[DFT (r2SCAN)] CaPd3Si2 in Imma: mean imaginary dielectric constant ε₂ due to interband transitions at wavelengths of 800 to 2500 nm = 31
[r²SCAN+rVV10] BaScSe2 in R-3m: imaginary part of the interband dielectric function at 3 eV = 1.7, imaginary part of the interband dielectric function at 5 eV = 7.2
[DFT (r2SCAN)] Ni2Si in Fm-3m, (111) surface, 12.1 Å film: workfunction = 4.5 eV [lab value: Ni2Si (Pnma): work function 4.94 eV]
[r²SCAN+rVV10] Sr4Rh in Cmce: zz component of the Rh electric-field-gradient tensor in its principal axis system = 2.47 ×10²¹ V/m², EFG asymmetry (Rh) = 0.06
[r²SCAN+rVV10] C12H24Cl4CuN6O8S2 in P-1: density-of-states mass of conduction electrons = 5.9 m0, conduction band effective density of states Nc at room temperature = 3.6e+20 per cm³, energy of the next same-spin conduction band above the lowest conduction band = 1.59 eV, ΔE from CBM to opposite-spin CBM = 1.68 eV, valence-band hole effective mass = 6.8 m0, mdh* = 9.1 m0
[DFT (r2SCAN)] Mg3BN3 in P4/mmm, +2.4% shear strain between [110] and [001]: calculated band-gap energy = 0.7 eV
[DFT (r2SCAN)] CaCd2In in Cmcm: absorption cross section per unit volume of a small sphere in water from 400 to 700 nm = 11 μm²/μm³, absorption cross section per unit volume of a small sphere in water from 700 to 1350 nm = 4.5 μm²/μm³
[r²SCAN+rVV10] Ba2SiS4 in P2_1/c: ΔHf = -1.9 eV atom⁻¹
[r²SCAN+rVV10 with HSE06 band edges] film of zinc pyrovanadate (021) on distrontium germanide (001): valence band offset Ev(Zn2V2O7) − Ev(Sr2Ge) = -3.14 eV, conduction band offset Ec(Zn2V2O7) − Ec(Sr2Ge) = -0.47 eV
[r²SCAN with HSE06 band edges] Ca2Pb in Pnma, In replacing Pb, in the growth that favours it most: defect formation energy E^f for a mid-gap Fermi level = -0.01 eV
[DFT (r2SCAN)] K4YAc3O8 in R-3m: ΔHf = -2.8 eV atom⁻¹
[r²SCAN+rVV10] HoMnPS in Pnma: volumetric mass density = 5.43 g/cc, energy above the lowest-energy combination of other phases = 74 meV/atom